r²SCAN predicts that PdAgAu6 in P4/mmm has a Pd 4d partial density of states at the Fermi level per eV per Pd atom of 0.21, an Ag 4d partial density of states at the Fermi level per eV per Ag atom of 0.027 and an Au 5d partial density of states at the Fermi level per eV per Au atom of 0.10.
r²SCAN predicts that Zr3AgGa3 in C2/m has a Zr 4d partial density of states at the Fermi level per eV per Zr atom of 1.02, an Ag 4d partial density of states at the Fermi level per eV per Ag atom of 0.096, a Ga 4s partial density of states at the Fermi level per eV per Ga atom of 0.008 and a Ga 4p partial density of states at the Fermi level per eV per Ga atom of 0.17.
r²SCAN predicts that AuSn2P in R3m has an Au 5d partial density of states at the Fermi level per eV per Au atom of 0.073, a Sn 5s partial density of states at the Fermi level per eV per Sn atom of 0.088, a Sn 5p partial density of states at the Fermi level per eV per Sn atom of 0.32 and a P 3p partial density of states at the Fermi level per eV per P atom of 0.19.
r²SCAN gives Ca3Ni8In4 in P63mc a Ca 3d partial density of states at the Fermi level per eV per Ca atom of 0.27, a Ni 3d partial density of states at the Fermi level per eV per Ni atom of 0.74, an In 5s partial density of states at the Fermi level per eV per In atom of 0.051 and an In 5p partial density of states at the Fermi level per eV per In atom of 0.51.
r²SCAN predicts that La4C5 in Pbam has a La 5d partial density of states at the Fermi level per eV per La atom of 0.62, a La 4f partial density of states at the Fermi level per eV per La atom of 0.080 and a C 2p partial density of states at the Fermi level per eV per C atom of 0.21.
r²SCAN predicts that Ca3Pd8Cu in R3m has a Ca 3d partial density of states at the Fermi level per eV per Ca atom of 0.15, a Pd 4d partial density of states at the Fermi level per eV per Pd atom of 0.57 and a Cu 3d partial density of states at the Fermi level per eV per Cu atom of 0.064.
r²SCAN predicts that YCr6P4 in P-6m2 has an Y 4d partial density of states at the Fermi level per eV per Y atom of 0.29, a Cr 3d partial density of states at the Fermi level per eV per Cr atom of 0.42 and a P 3p partial density of states at the Fermi level per eV per P atom of 0.088.
r²SCAN gives Pt4Zn in I4/m a Pt 5d partial density of states at the Fermi level per eV per Pt atom of 1.16 and a Zn 3d partial density of states at the Fermi level per eV per Zn atom of 0.009.